Computed values

At the r2SCAN meta-GGA level, tetragonal GeO2 shows a distance to the next valence band of 0.72 eV.
At the r2SCAN + spin-orbit coupling level, hole transport in Ba2CaC6O6N6 [R-3] (remark: The holes are so heavy that they may hop rather than move in bands, which the calculation assumes) shows a highest power factor over relaxation time (300 K) of 10 ×10¹⁰ W/(m K² s), a highest power factor over relaxation time (600 K) of 11 ×10¹⁰ W/(m K² s) and a highest power factor over relaxation time (900 K) of 10 ×10¹⁰ W/(m K² s).
At the r2SCAN+rVV10 level, PrYbSe3 [Cmcm] shows a net moment without the 4f moments of Pr of 0.00 μB per formula unit.
At the r2SCAN meta-GGA level, Mn [I-43m] shows a states at the Fermi level per eV per atom of its element (Mn 3d) of 0.77.
At the r2SCAN meta-GGA level, ScHfGe [P4/nmm] shows a formation energy of -0.7 eV/atom.
According to r2SCAN+rVV10, the BaO-ended BaTiO3(001) (cubic perovskite structure)–K(110) interface (remark: this method failed a lab check: a work of adhesion's change between two substrates) has a work of separation of 0.230 J/m², a work of adhesion (at most twice the metal's surface energy) of 0.227 J/m² and a contact angle of 44.7 degrees.
According to r2SCAN+rVV10, layered LiMoO2 [R-3m] has a calculated band gap of 0.0 eV.
At the r2SCAN meta-GGA level, KSnBr3 [R3c] shows a bulk modulus of 7 GPa.
At the r2SCAN+rVV10 with HSE06 band edges level, P63/mmc PtSn(10-10) on Fm-3m CaF2(111) (remark: this method failed a lab check: a barrier's change between two metals on one substrate) shows an electron barrier of 3.58 eV and a hole barrier of 5.92 eV.
At the r2SCAN with HSE06 band edges level, B vacancy in Sr7Hf(BO3)6 [R-3] (remark: further charges may be stable) shows a transition level above valence band (+2/+1) of 0.61 eV, a transition level below conduction band (+2/+1) of 5.51 eV, a transition level above valence band (+1/0) of 1.50 eV, a transition level below conduction band (+1/0) of 4.63 eV, a transition level above valence band (0/-1) of 2.37 eV and a transition level below conduction band (0/-1) of 3.76 eV.
According to r2SCAN+rVV10, orthorhombic AlInN2(010) [wurtzite (10-10)] covered by tetragonal KAgO(110), coincidence cell 2 has a work of separation of 0.962 J/m², a shortest distance across of 2.26 Å and an interface dipole of -3.04 eV.
At the r2SCAN meta-GGA level, Eu2W3O12 [C2/c] shows a site moments (Eu) of 5.95 μB.
According to HISS, TiCoPtCu [F-43m] has a calculated band gap of 0.0 eV.
At the r2SCAN meta-GGA level, copper dissolved at low concentration in NiAs-type PtBi [P63/mmc] (remark: it replaces Pt) shows a heat of solution at saturation of 0.58 eV and a change of volume of -2.9 Å³ per solute atom.
At the r2SCAN meta-GGA level, the (112) face of Mn4PdPt3 [I4/mmm] shows a work function of 4.4 eV.
At the r2SCAN + spin-orbit coupling level, electrons in the conduction band of half-Heusler TiCoSb (remark: The undoped crystal's own electrons and holes change the coefficient by 10 μV/K or more up to 10¹⁹ per cm³ at 900 K, and the second set's often at heavier doping and lower temperature too. Those values hang on the gap, and on giving electrons and holes the same relaxation time. HSE06 gives these bands a gap of 1.40 eV) shows a Seebeck coefficient at 600 K (doping 1e+18 per cm³) of -774 μV/K, a Seebeck coefficient at 600 K (doping 1e+19 per cm³) of -576 μV/K, a Seebeck coefficient at 600 K (doping 1e+20 per cm³) of -378 μV/K and a Seebeck coefficient at 600 K (doping 1e+21 per cm³) of -190 μV/K.